EAM (force field) predicts that C15 TaCo2 in Fd-3m has a unit cell volume of 312.6 Å³ and a number of formula units Z of 8.

r²SCAN+D3(BJ) predicts that As2SSe2 in R-3m has a unit cell volume (hexagonal axes, 15 atoms) of 330.2 Å³.

HSE06+D3(BJ) predicts that rhombohedral BiSe₂ in R3̄m has a unit cell volume (hexagonal axes) of 460.7 Å³, a number of formula units Z of 6 and a volume per atom of 25.59 Å³.

DFT (r2SCAN) gives Ca2In3Ga in Pmm2 a unit cell volume of 155.3 Å³, a number of atoms in the cell of 6 and a volume per atom of 25.89 Å³.

r²SCAN+rVV10 gives rhombohedral Zn₃In₂Te₆ in R3 a unit cell volume (hexagonal axes, Z = 3) of 1040 Å³.

LAK predicts that Heusler Pd₂ZrIn has a unit cell volume (Z = 4) of 301.6 Å³.

OFR2 predicts that tetragonal NbRhZn in I4mm has a unit cell volume (6 atoms) of 89.14 Å³.

DFT (r2SCAN) gives SnSi2Ge3 in Pmn21 a unit cell volume of 282.4 Å³ and a number of atoms in the cell of 12.

PET-MAD-S 1.6 (machine-learned potential) gives hexagonal Zr₄ZnGeC₂ in P6̄m2 a unit cell volume (8 atoms) of 133.7 Å³.

revTPSS gives monoclinic ordered Hf₂.₅Zr₀.₅S₄ in Cm a unit cell volume (28 atoms) of 535.6 Å³.

hybrid DFT (HSE06) predicts that monoclinic MoPdS₄ in P2₁/c has a unit cell volume (Z = 2) of 197.4 Å³.

DFT (r2SCAN) predicts that AgPtIO6 in P-31c has a unit cell volume (18 atoms) of 239.8 Å³.